Computed values

We ran r2SCAN on co-substituted Ag9In4 (Au on 7/36 Ag sites, Zn on 5/16 In sites) and found that its volume change on forming from the elements is -4.11 %, its heat of formation is -0.0888 eV/atom and its energy above competing phases is 0.031 eV/atom.

We ran r2SCAN+U on MgMnTi2O6 [R3] and found that its vibrational entropy (50 K) is 5 J/(mol K), its vibrational entropy (100 K) is 28 J/(mol K), its vibrational entropy (200 K) is 97 J/(mol K), its vibrational entropy (298 K) is 163 J/(mol K), its vibrational entropy (600 K) is 311 J/(mol K) and its vibrational entropy (1000 K) is 432 J/(mol K).

We ran PBEsol+DMFT on Rh4Zn3As [I4/mmm] and found that its electronic heat capacity coefficient γ is 4.568 mJ/(mol K²).

We ran PBEsol+DMFT on Nb3B2 [P4/mbm] and found that its electronic heat capacity coefficient γ is 3.355 mJ/(mol K²).

When V3Ta2TiC6 [P4mm] is calculated with PBEsol+DMFT, the electronic heat capacity coefficient γ is 16.69 mJ/(mol K²).

We ran r2SCAN on V6Cr5Co [Immm] and found that its energy above hull is 30 meV/atom, its cohesive energy is 4.21 eV/atom, its states at Fermi level is 0.61 per eV per atom, its unenhanced Sommerfeld coefficient is 17.4 mJ/(mol K²) and its density is 6.93 g/cm³.

When Zr3IrAl3Si2 [P-62m] is calculated with r2SCAN, the energy above hull is 79 meV/atom, the cohesive energy is 5.77 eV/atom, the states at Fermi level is 0.55 per eV per atom, the unenhanced Sommerfeld coefficient is 11.70 mJ/(mol K²), the density is 6.58 g/cm³ and the formation energy with spin-orbit coupling is -0.848 eV/atom.

When La3Ag2Au [Cmmm] is calculated with r2SCAN, the energy above hull is 21 meV/atom, the cohesive energy is 3.95 eV/atom, the states at Fermi level is 0.76 per eV per atom, the unenhanced Sommerfeld coefficient is 10.80 mJ/(mol K²), the density is 8.37 g/cm³ and the formation energy with spin-orbit coupling is -0.469 eV/atom.

We ran r2SCAN+rVV10 on BiAsTeSe2 [R3m] and found that its isochoric heat capacity (50 K) is 64.0 J/(mol K), its isochoric heat capacity (100 K) is 101.5 J/(mol K), its isochoric heat capacity (200 K) is 118.0 J/(mol K), its isochoric heat capacity (298 K) is 121.5 J/(mol K), its isochoric heat capacity (600 K) is 124.0 J/(mol K) and its isochoric heat capacity (1000 K) is 124.5 J/(mol K).

When La4CoAu3 [P4/mmm] is calculated with r2SCAN, the energy above hull is 85 meV/atom, the cohesive energy is 4.45 eV/atom, the states at Fermi level is 0.83 per eV per atom, the unenhanced Sommerfeld coefficient is 15.68 mJ/(mol K²), the density is 9.66 g/cm³ and the formation energy with spin-orbit coupling is -0.621 eV/atom.

We ran r2SCAN on Zr9Mo4Rh [P63/mmc] and found that its energy above hull is 6 meV/atom, its cohesive energy is 5.83 eV/atom, its states at Fermi level is 0.89 per eV per atom, its unenhanced Sommerfeld coefficient is 29.4 mJ/(mol K²) and its density is 7.56 g/cm³.

When lead diselenide (PbSe2) [Fd-3m] is calculated with r2SCAN, harmonic, the ratio of the lowest phonon gap's upper edge to its lower (1 if there is no gap) by r2SCAN is 1.18, the zero-point energy by r2SCAN is 19.1 meV per atom and the vibrational entropy at 298 K by r2SCAN is 139.5 J/(mol K).

We ran r2SCAN on Y2IrPd [Fm-3m] and found that its energy above hull is 0.0 meV/atom, its cohesive energy is 5.79 eV/atom, its states at Fermi level is 0.46 per eV per atom, its unenhanced Sommerfeld coefficient is 4.32 mJ/(mol K²), its density is 9.63 g/cm³ and its formation energy with spin-orbit coupling is -0.909 eV/atom.

When LaRu2Ga2B [P4/mmm] is calculated with r2SCAN, the energy above hull is 0.0 meV/atom, the cohesive energy is 5.41 eV/atom, the states at Fermi level is 0.24 per eV per atom, the unenhanced Sommerfeld coefficient is 3.36 mJ/(mol K²) and the density is 8.23 g/cm³.

When glassy Cu58Mo42 is calculated with r2SCAN (remark: a learned potential made the glass; the alloy has partly unmixed; some cells are partly ordered), the states at Fermi level is 0.58 per eV per atom and the bare Sommerfeld coefficient is 1.7 ×10⁻⁴ k_B/K per atom.

We ran r2SCAN on SrRh2SnP [P4/nmm] and found that its energy above hull is 65 meV/atom, its cohesive energy is 4.69 eV/atom, its states at Fermi level is 0.61 per eV per atom, its unenhanced Sommerfeld coefficient is 7.25 mJ/(mol K²), its density is 7.73 g/cm³ and its formation energy with spin-orbit coupling is -0.828 eV/atom.